{"compound": "Ir3NiAu", "space_group": "P2/m, No. 10", "system": "1:1 superlattice", "method": "PBEsol+DMFT", "electronic specific heat coefficient [mJ/(mol K²)]": 19.180}
{"compound": "Ti4N", "space_group": "Pm-3m, No. 221", "system": "at the lattice parameters of Zr4N", "method": "PBEsol+DMFT", "electronic specific heat coefficient [mJ/(mol K²)]": 25.010}
{"compound": "Ca2Rh3As", "space_group": "R-3m", "system": "-0.5% biaxial strain in the (0001) plane", "method": "PBEsol+DMFT", "electronic specific heat coefficient [mJ/(mol K²)]": 7.962}
{"compound": "CoNi5Ti", "space_group": "I4mm, No. 107", "method": "PBEsol+DMFT", "electronic specific heat coefficient [mJ/(mol K²)]": 111.79}
{"compound": "Zr2MnIr2NiAl2", "space_group": "P-4m2, No. 115", "method": "PBEsol+DMFT", "electronic specific heat coefficient [mJ/(mol K²)]": 16.720}
{"compound": "gamma′-TiCo3", "system": "(110) biaxial strain, ε = +3%", "method": "PBEsol+DMFT", "electronic specific heat coefficient [mJ/(mol K²)]": 25.460}
{"compound": "V3IrN", "space_group": "Pm-3m", "system": "on the lattice of Fe3IrN", "method": "PBEsol+DMFT", "electronic specific heat coefficient [mJ/(mol K²)]": 10.240}
{"compound": "L12 PtPd3", "method": "PBEsol+DMFT", "electronic specific heat coefficient [mJ/(mol K²)]": 16.964}